DFT results

According to r²SCAN, Sr2OPo (#129) (+1.5% shear strain between [001] and [110]) has an εs of 13.
According to r²SCAN+U and HSE06, CrP2O7 (#4) has an εs of 10.
According to PBEsol, SrSnZr2O6 (#146) has an εs of 19.
According to r²SCAN and HSE06, double perovskite Sr2HoRuO6 has an εs of 22.